According to r²SCAN, the (010) surface of NaKGeO3 in Pna21 (K termination above O, from the bulk band edges) has a CBM depth below vacuum of -0.13 eV.
According to r²SCAN, PtZnSr3O6 in R-3c has an electron mass m* in the basal (ab) plane of 9.1 mₑ and an electron effective mass along c of 6.9 mₑ.
At the r²SCAN level, Ti4N in Cmmm shows a smallest commensurate supercell area on AlN(0001) with strain ≤ 2% of 226 Å² and a misfit strain for the best simple lattice match to AlN(0001) of 3.0 %.
At the HSE06+SOC level, p-type transport in Ti3Y4O12 in P-1 shows a Seebeck coefficient at room temperature and a carrier concentration of 1e+18 cm⁻³ of 667 uV/K, a Seebeck coefficient at room temperature and a carrier concentration of 1e+19 cm⁻³ of 468 uV/K, a Seebeck coefficient at room temperature and a carrier concentration of 1e+20 cm⁻³ of 271 uV/K and a Seebeck coefficient at room temperature and a carrier concentration of 1e+21 cm⁻³ of 85 uV/K.
At the r2SCAN with HSE06 band edges level, a missing Ti atom in TiGeO4 in Cmmm (growth conditions giving the lowest defect formation energy) shows a formation energy in the 0 charge state with the Fermi level at the valence band maximum of 7.03 eV, a formation energy in the -1 charge state with the Fermi level at the valence band maximum of 8.46 eV and a formation energy in the -4 charge state with the Fermi level at the valence band maximum of 11.74 eV.
At the r2SCAN+U level, NaNi(SO4)F in C2/c shows a modulus of rigidity (G) of 35.4 GPa, a Young's modulus of 91.9 GPa, a transverse contraction ratio of 0.30, a volumetric mass density of 3.60 g/cc, a bulk modulus (K) of 73.1 GPa and a universal anisotropy factor AU of 0.96.
At the RPBE level, Heusler AlTiCo2 in Fm-3m shows a unit cell dimension a of 5.879 Å. Experiment gives AlTiCo2 (Fm-3m) a = 5.848 Å (L2_1).
At the r²SCAN level, Ga4CuRh3 in I4/mmm shows a Ga NQCC (absolute value) of 24.2 MHz and a highest nuclear quadrupole resonance frequency of gallium of 12.1 MHz.
At the PBEsol level, B1 tantalum carbide (+1.6% uniaxial deformation along [110], cell otherwise fixed) shows a density of states within about 0.2 eV of the Fermi energy of 0.310 states/eV per atom, a mean carrier speed at the Fermi energy of 9.613 10⁵ m/s, a strain energy Es of 5.389 meV/atom and a uniaxial stress (tension positive) of 9.899 GPa.
At the r2SCAN+rVV10 level, Ag2CuSiTe4 in I-4 shows an average Bader volume of Ag of 24.3 Å3, an average Bader volume of Cu of 16.6 Å3, an average Bader volume of Si of 17.1 Å3 and an average Bader volume of Te of 35.9 Å3.
At the r²SCAN level, SnZnMg6 in P4/mmm shows a D(EF) with spin-orbit interaction of 0.37 per eV per atom.
At the MEAM (force field) level, Si3C in P-3m1 (ε_[11-20] = +3%, uniaxial) shows a lowest zone-center optical phonon frequency (negative if imaginary) of -70.77 1/cm.
According to r²SCAN, AuRaTeF in P4/nmm has a lowest zone-center optical phonon frequency (negative if imaginary) of -43.37 1/cm.
According to r2SCAN+rVV10, Bi4SnSe7 in P-3m1 has a highest lattice vibrational frequency of 181 1/cm, a mean phonon frequency of 101 1/cm, a Debye temperature from the mean phonon frequency of 193 K, a largest gap in the phonon spectrum of 0 1/cm, a zero-point energy (ZPE) of 18.7 meV/atom and a constant-volume specific heat (Cv, 298 K) of 0.194 J/(g K).
At the r2SCAN+rVV10 level, Ba4Se3S in R-3m shows a Pugh's ratio B/G of 1.73, a longitudinal sound velocity vL of 3.93 km s⁻¹, a transverse sound velocity of 2.24 km s⁻¹, a Debye-averaged speed of sound of 2.49 km s⁻¹, a Debye temperature of 226 K and a theoretical minimum κL of 0.44 W m⁻¹ K⁻¹.
At the r²SCAN level, RhPt3Cu in P21/m shows a ΔHf of -0.03 eV per atom.
According to r2SCAN+rVV10, SnSrGe in P-3m1 has an average volume per atom of 28.8 Å^3/atom.
At the MACE-MPA-0+D3(BJ) (machine-learned potential) level, CaO2 in Cmcm shows a lowest zone-center optical phonon frequency (negative if imaginary) of 96.04 1/cm.
According to PET-OMat-S (machine-learned potential), WMoIn2N6 in R3 has an average volume per atom of 12.4 Å^3/atom.
According to phonons alone in r2SCAN, at 300 K, Ca2N in R-3m has an electron MFP at room temperature (r²SCAN, incl. SOC correction if any) of 34.1 nm and a phonon contribution to the electrical resistivity at room temperature at the r2SCAN level, with any spin-orbit coupling (SOC) correction included of 9.83 μΩ·cm.
According to r²SCAN, AgPd5As2 in Immm has a C11 of 142 GPa, a C12 of 115 GPa, a C13 of 116 GPa, a C22 of 149 GPa, a C23 of 130 GPa and a C33 of 192 GPa.
At the r²SCAN level, Au3PdCa3 in C2/m shows an unscreened plasma frequency of 3.41 eV, a r.m.s. Fermi speed of 5.84 ×10⁵ m/s, an interconnect figure of merit ρλ of 26.9 ×10⁻¹⁶ Ω m², a lowest Drude plasma frequency of 3.19 eV, a Drude plasma energy (maximum over directions) of 3.61 eV and a product of bulk resistivity and mean free path (ρ0λ) along the optimal axis of 24.8 ×10⁻¹⁶ Ω m².
At the r2SCAN+rVV10 level, melt-quenched amorphous Al-Sn-In-O (cation ratio Al:Sn:In = 38:35:27) (remark: a learned potential made the glass; this method failed its lab check; its conductivities tend to be low) shows a harmonic (Allen-Feldman) thermal conductivity at 100 K of 0.402 W m⁻¹ K⁻¹, a harmonic (Allen-Feldman) thermal conductivity at 150 K of 0.560 W m⁻¹ K⁻¹, a harmonic (Allen-Feldman) thermal conductivity at 200 K of 0.677 W m⁻¹ K⁻¹, a harmonic (Allen-Feldman) thermal conductivity at 250 K of 0.761 W m⁻¹ K⁻¹, a harmonic (Allen-Feldman) thermal conductivity at 400 K of 0.898 W m⁻¹ K⁻¹ and a harmonic (Allen-Feldman) thermal conductivity at 500 K of 0.940 W m⁻¹ K⁻¹.
At the r²SCAN level, Ca4TeSeF4 in Cmmm ((001) biaxial strain, ε = +3%) shows a lowest zone-center optical phonon frequency (negative if imaginary) of 49.09 1/cm.
At the r2SCAN+rVV10 level, La4N2Se3 in C2/c shows a constant-volume specific heat (Cv, 298 K) of 0.250 J/(g K).
At the r2SCAN+U level, FeNa2TeO6 in R3 shows an electron occupation of the 3d subshell per iron atom of 5.6, a centroid of the occupied Fe 3d PDOS (E_VBM = 0) of -5.79 eV, an electron occupation of the 5s subshell per tellurium atom of 0.7, a centroid of the occupied Te 5s PDOS (E_VBM = 0) of -9.56 eV, an electron occupation of the 5p subshell per tellurium atom of 1.2 and a centroid of the occupied Te 5p PDOS (E_VBM = 0) of -5.46 eV.
At the r2SCAN+rVV10 shifted to the HSE06 gap level, Mg2NaKSb2 in P4mm shows a n(0) of 2.80, an ε∞ of 7.87, a n(589 nm) of 3.32, a double refraction at long wavelengths of 0.068, a birefringence at a wavelength of 589 nm of 0.010 and an E_onset (direct absorption, α = 1/μm) of 1.73 eV.
According to HSE06, NiCr3(PO4)4 in Pm has a computed minimum direct energy gap of 1.41 eV.
According to HSE06, Lu4ZrGe2O12 in C2/m has a computed VBM–CBM gap of 5.95 eV.
At the PBEsol level, SnNiIn in P4/nmm shows a ΔHf of -0.15 eV per atom.
According to r2SCAN+rVV10, Fm-3m LaH2(110) on Fd-3m La2Zr2O7(110) has a shortest interatomic distance across the interface of 2.06 Å and a dipole-induced potential shift at the interface of -0.60 eV.
At the r²SCAN level, Ga2MgSc3 in P-3m1 shows a Fermi-level density of states of 0.57 per eV per atom.